Calculated properties

| crystal | symmetry | case | theory | lattice constant a [Å] | lattice constant b [Å] | lattice constant c [Å] | mean distance from the doped site to its 6 nearest neighbours [Å] | change in volume per atom [%] |
|---|---|---|---|---|---|---|---|---|
| Hf5TiN6 | P2/m | O substituting for N (site 4 of 4), 1 in 12 | r2SCAN | 5.503 | 3.178 | 7.760 | 2.334 | 0.160 |